Ca4AsNTe (Cmcm, no. 63) by r2SCAN+rVV10 -> NN Ca–N separation 2.35 angstrom, NN Ca–As separation 3.03 angstrom, NN Ca–Te separation 3.11 angstrom
MnRaO2Br (Cmcm, no. 63) by r2SCAN+U -> NN Mn–O separation 1.89 angstrom, NN Ra–O separation 2.80 angstrom, NN Mn–Br separation 3.27 angstrom
AgLuSe2 (P2_12_12_1, no. 19) by DFT (r2SCAN) -> NN Ag–Se separation 2.71 angstrom, NN Lu–Se separation 2.80 angstrom
Sn4PTe2Se (P2/m) by r2SCAN+rVV10 -> NN Sn–P separation 2.86 angstrom, NN Sn–Se separation 2.95 angstrom, NN Sn–Te separation 3.08 angstrom